| Formula | Symmetry | Case | Method | Result | experimental value |
|---|---|---|---|---|---|
| CrSeS | #160 | - | r²SCAN+rVV10 | computed band gap E_g 0.0 eV | - |
| sodium lanthanum selenide (NaLaSe₂) | #166 | - | r2SCAN | volume 28 Å³/atom | - |
| hexagonal Tb(0001) grown on β-Mo₂N(001) | - | - | r²SCAN+rVV10 | work of separation per unit area 3.44 J/m2; shortest interatomic distance across the interface 2.34 angstrom; contact potential difference Φ(Tb) − Φ(Mo₂N) -0.361 eV | - |
| Cs₄TlSbCl₁₂ | #141 | (110) slab, top layer half a plane of Cl, then 2 Cl, 2 Cs, TlSbCl₄, 2 Cs, 2 Cl and 4 Cl | r²SCAN+rVV10 | surface energy 0.2 J/m2 | - |
| Si₂BAs | #122 | (001) slab, top layer half a plane of BAs, then 2 Si, from the bulk band edges | r2SCAN | surface ionization energy 5.1 eV | - |
| manganosite (manganese(II) oxide) | - | - | r²SCAN+U, by a search for non-collinear orders | net magnetic moment (non-collinear calculation) 0.00 μB per formula unit | - |
| BaNb₂O₃(PO₄)₂ | #167 | (101̄4) slab, top layer O, then O, O and Nb | r2SCAN | displacement of surface oxygen atoms away from the middle of the slab -0.01 angstrom | - |
| palladium indium phosphide (Pd₅InP) | #123 | - | HSE06 | computed band gap E_g 0.0 eV | - |
| AsTe₃ | #166 | - | r²SCAN+rVV10 | B_0 62 GPa | - |
| Ca₃B₂N₄ | #58 | for T = 300 K | r2SCAN | frequency at 50% cumulative lattice thermal conductivity 64 cm^-1; frequency at 90% cumulative lattice thermal conductivity 291 cm^-1 | - |
| FeScAlCrTe6 | Cm | - | r²SCAN+rVV10 | computed minimum direct band gap 0.46 eV | - |
| C₁₃H₁₄O₄ | #2 | - | r²SCAN+rVV10 | energy separation between the two highest valence bands 0.00 eV | - |
| Ba₂HOBr | #156 | - | r²SCAN+rVV10 shifted to the HSE06 gap | refractive index at 589 nm (E ⊥ c) 1.88; refractive index n_c at 589 nm 1.89 | - |
| AgAsSe₂ | #166 | structure relaxed at the r²SCAN level | r²SCANh | computed band gap E_g 0.5 eV | AgAsSe2 (rocksalt (B1), Fm-3m): band gap = 0.9 eV |
| calcium indium oxide (Ca₃In₂O₆) | #139 | - | HSE06 | total magnetic moment per atom 0.0 μ_B/atom | - |
| lanthanum tantalum nitride (La₃Ta₂N₆) | #139 | - | PBEsol+SOC | intrinsic resistivity at 300 K 77 micro-ohm cm | - |